First-principles data

DFT (r2SCAN) run on Al₂Sn₄Sr₃ (#12) finished: shear elastic modulus = 24.4 GPa, modulus of elasticity in tension = 61.1 GPa, Poisson's ratio ν = 0.25, mass density = 4.91 g/cm3, hydrostatic bulk modulus = 40.3 GPa, Ranganathan–Ostoja-Starzewski anisotropy index = 0.91
PBEsol+D3(BJ) run on Mg₂O₆SrTe (#148) (remark: doubtful: it includes the strain energy of another functional's geometry) finished: E_form = -2.27 eV/atom
DFT (r2SCAN) run on AuGa₃Sr₂ (#187) finished: Re εr at 633 nm wavelength = 7.0, optical dielectric constant (imaginary part, 633 nm) = 19
r2SCAN shifted to the HSE06 gap run on Cu₂HgS₃SeSi (#8) finished: refractive index extrapolated to infinite wavelength = 2.78, electronic contribution to the dielectric constant = 7.74, refractive index at 589 nm = 3.05, birefringence Δn at long wavelengths = 0.115, Δn at 589 nm = 0.236, direct absorption onset at α = 1 μm⁻¹ = 1.44 eV
rMS-RPBEl run on Xe (#229) (remark: doubtful) finished: harmonic mean of the directional hole effective masses = 2.342 m0
DFT (r2SCAN) run on Mg₂NiSc (#63) finished: resistivity × MFP, worst axis = 14.7 ×10⁻¹⁶ Ω m²
r2SCAN shifted to the HSE06 gap+SOC run on BiNbO₆Sr₂ (#99) finished: refractive index perpendicular to the c axis at 589 nm = 2.22, refractive index along the c axis at 589 nm = 2.40
DFT (r2SCAN) run on GaInN₂ (#26) finished: highest linear electro-optical (Pockels) coefficient = 2.07 pm/V, largest EO figure of merit n³r = 35.6 pm/V, largest electro-optic n³r normalised to the permittivity along the field = 2.87 pm/V